Computed values

* C₇H₈MnN₄O₃ (space group P-1): r2SCAN+rVV10 Curie Weiss temperature -46 K
* nine-layer rhombohedral barium ruthenium trioxide: r2SCAN meta-GGA Curie Weiss temperature -456 K
* LaCr(AsO₄)₂ (space group P-3m1): r2SCAN+U Curie Weiss temperature -32 K
* V5Ge3 (space group P63/mcm): r2SCAN meta-GGA Curie Weiss temperature -624 K